Calculated properties

r²SCAN on a learned potential's paths predicts that Cs vacancy migration in Cs2UO4 (caesium uranate) (space group I4/mmm) (ion charge: 1, path: the easiest that leads in all three directions) has an E_m (3D) of 3.56 eV.